- Co₂Ni₅Ru₂ (C2/m, No. 12): BEEF-vdW (remark: another spin order may be lower) total magnetic moment 5.29 μB/formula unit
- CoPd2Te4 (C2/m): r2SCAN magnetic moment 0.00 μB/formula unit
- BaRb₂Sn₆ (P3̄1m, No. 162): r2SCAN total magnetic moment 0.00 μB per formula unit
- LaHSe (P63/mmc): r²SCAN+rVV10 net magnetic moment 0.00 μB/formula unit